phenanthrene (C14H10), under an applied pressure of 1 GPa
functional: HSE06+BSE
binding energy of the first direct exciton: 0.997 eV

strontium aluminum niobium oxide (Sr2AlNbO6) [No. 225]
functional: HSE06+BSE
binding energy of the first direct exciton: 0.954 eV
n(589 nm) with excitonic effects: 2.110

O6Ra2SbY [No. 225]
functional: HSE06+BSE
binding energy of the first direct exciton: 0.667 eV
n(589 nm) with excitonic effects: 2.057

barium aluminum niobium oxide (Ba2AlNbO6) [No. 225], uniaxial strain ∥ [111]: +1.2%
functional: HSE06+BSE
binding energy of the first direct exciton: 0.771 eV
n(589 nm) with excitonic effects: 2.260

rubidium lithium tungsten oxide (RbLiWO4) [No. 159]
functional: HSE06+BSE
binding energy of the first direct exciton: 2.514 eV
energy of the lowest optically active exciton: 4.027 eV
n(589 nm) with excitonic effects: 1.696

FHNa2 [No. 123]
functional: HSE06+BSE
binding energy of the first direct exciton: 1.352 eV
energy of the lowest optically active exciton: 4.868 eV
onset energy of strong light absorption (abs. coeff. 10/μm): 4.632 eV
reflectance at 589 nm: 7.185 %
index of refraction at 589 nm: 1.732

F6He2SrTi [No. 225]
functional: HSE06+BSE
binding energy of the first direct exciton: 3.897 eV
energy of the lowest optically active exciton: 4.534 eV
n(589 nm) with excitonic effects: 1.532

wolframite-type O4ScTa
functional: G0W0+BSE
binding energy of the first direct exciton: 0.697 eV
energy of the lowest optically active exciton: 5.957 eV
n(589 nm) with excitonic effects: 2.202